First-principles data

CrNb4N5 [C2/m, #12] by PET-OMat-S (machine-learned potential) → unit cell volume 212.7 Å³, number of formula units Z 2
CdPb4SeTe4 [Imm2] by SG4 → unit cell volume 631.6 Å³, number of atoms in the cell 20
I-WCu2S4 [I-42m, #121] by r2SCAN+rVV10 → unit cell volume (Z = 2) 294.3 Å³, volume per atom 21.02 Å³
Zn4Te3Se [Pm-3m] by PBEsol → unit cell volume (8 atoms) 173.5 Å³
AuRh3La2 [R-3m, #166] by revTPSS → unit cell volume (hexagonal axes) 341.9 Å³, number of atoms in the cell 18
alpha-GaAgO2 by r²SCAN → unit cell volume (hexagonal axes) 143.6 Å³, number of formula units Z 3, volume per atom 11.97 Å³
Ni2Si [P-62m, #189] by r²SCAN → unit cell volume (9 atoms) 96.48 Å³, volume per atom 10.72 Å³
Mo6CTe8 [R-3, #148] by r²SCAN → unit cell volume (hexagonal axes) 1143 Å³, number of formula units Z 3